Computed values

Formula, Space group, Theory, Remark, Result
CsTi2Nb4Sb6, C2/m, r²SCAN+rVV10, -, unit cell volume 676.5 Å³; number of formula units Z 2
HgCdTe2, Pnma, r²SCAN+rVV10, -, unit cell volume 640.8 Å³; number of formula units Z 4; volume per atom 40.05 Å³
W2VC3, Cm, optPBE-vdW, -, unit cell volume 123.1 Å³; number of atoms in the cell 12
Hf3PtZn2, P-3m1, HSE06, -, unit cell volume 109.2 Å³; number of formula units Z 1
CsRbLi4I6, C2/m, PET-MAD-S 1.6 (machine-learned potential), -, unit cell volume 866.5 Å³; number of atoms in the cell 24; volume per atom 36.10 Å³
KNa2As, Fm-3m, LDA, -, unit cell volume (Z = 4) 369.2 Å³
Cu2ZnSnS4 (CZTS), I-4, PBE+D3, -, unit cell volume 313.8 Å³; number of formula units Z 2; volume per atom 19.61 Å³
HfTaV, P3m1, PBEsol, -, unit cell volume 52.05 Å³; number of atoms in the cell 3; volume per atom 17.35 Å³
MgZnSe2, P3m1, AM05, -, unit cell volume 98.47 Å³; number of formula units Z 1
TiCrN, P4/nmm, rMS-RPBEl, -, unit cell volume 62.16 Å³; number of atoms in the cell 6
Li8Te2O9, P-1, r2SCAN, -, unit cell volume 802.6 Å³; number of formula units Z 4; volume per atom 10.56 Å³
1T-hafnium disulfide, P-3m1, PBE+D3(BJ), -, unit cell volume (3 atoms) 64.53 Å³
V2CoNi2Si4, P3m1, PET-OMat-S (machine-learned potential), -, unit cell volume 121.7 Å³; number of atoms in the cell 9; volume per atom 13.53 Å³
KLaTi2O6, Pmm2, SevenNet-l3i5 (machine-learned potential), -, unit cell volume (10 atoms) 123.5 Å³
PbSe (lead selenide), P63/mmc, r2SCAN, -, unit cell volume 119.5 Å³; number of atoms in the cell 4
Sc6Ti2O13, Amm2, r2SCAN, -, unit cell volume 533.4 Å³; number of atoms in the cell 42
ScAlPAs, R3m, PBEsol, -, unit cell volume (hexagonal axes) 577.4 Å³; number of formula units Z 6
MgPd6Ag5, Cmmm, r2SCAN, -, unit cell volume 382.5 Å³; number of formula units Z 2
Nb3Co4Cu, I4/mmm, MACE-MPA-0 (machine-learned potential), -, unit cell volume (Z = 2) 215.9 Å³
wurtzite AlN, P63mc, AM05, -, unit cell volume (Z = 2) 41.83 Å³
SbAs (antimony arsenide), R3m, LDA, -, unit cell volume (hexagonal axes) 147.5 Å³; number of formula units Z 3
W5Au, Cmmm, PET-MAD-S 1.6 (machine-learned potential), -, unit cell volume 192.4 Å³; number of atoms in the cell 12; volume per atom 16.03 Å³
Li2AlGe, Fm-3m, r2SCAN, -, unit cell volume 241.6 Å³; number of atoms in the cell 16
InAl5As6, P3m1, PBEsol, -, unit cell volume (Z = 1) 284.9 Å³
Sr2H3NO6, P-62m, PBEsol, -, unit cell volume 132.0 Å³; number of formula units Z 1
MgCrVS4, Imma, r2SCAN, -, unit cell volume 533.4 Å³; number of atoms in the cell 28
Al2Rh, C2/m, r2SCAN, -, unit cell volume 172.4 Å³; number of atoms in the cell 12; volume per atom 14.37 Å³
TaVS5, I4mm, PBEsol, -, unit cell volume 432.6 Å³; number of atoms in the cell 14
Nb2V4O9, P-3c1, r²SCANh, -, unit cell volume 323.7 Å³; number of atoms in the cell 30; volume per atom 10.79 Å³
FrPtF6, R-3m, PET-MAD-S 1.6 (machine-learned potential), doubtful: it relaxed to a cell whose proportions differ from the given one's by over 8%, "unit cell volume (hexagonal axes, Z = 3) 443.2 Å³"
HfB (hafnium monoboride), I41/amd, r2SCAN, -, unit cell volume 206.7 Å³; number of atoms in the cell 16; volume per atom 12.92 Å³
Mg3In, P63/mmc, r2SCAN, -, unit cell volume (Z = 2) 177.8 Å³